Simulation summary

Ag2MnBr6 (space group Pnnm, no. 58) was studied in r²SCAN+U+rVV10, where its field gradient Vzz (Ag) equals 0.86 ×10²¹ V/m², its field gradient's asymmetry (Ag) equals 0.83, its field gradient Vzz (Mn) equals -1.58 ×10²¹ V/m², its field gradient's asymmetry (Mn) equals 0.20, its quadrupole coupling size (Mn) equals 12.6 MHz and its highest NQR line (Mn) equals 3.75 MHz.